Cu2Au2SnPbO4 (C2) | PBEsol | volume of the unit cell: 307.7 Å³ | number of formula units Z: 2 | volume per atom: 15.38 Å³
Zr3CN2 (P-62m) | r2SCAN+D3(BJ)-ATM | volume of the unit cell (Z = 1): 75.73 Å³
Ti4Mg3 (P6/mmm) | HSE06 | volume of the unit cell: 129.4 Å³ | number of formula units Z: 1 | volume per atom: 18.49 Å³
Pt4GeSi (P-6m2) | PET-OMat-S (machine-learned potential) | volume of the unit cell (6 atoms): 93.57 Å³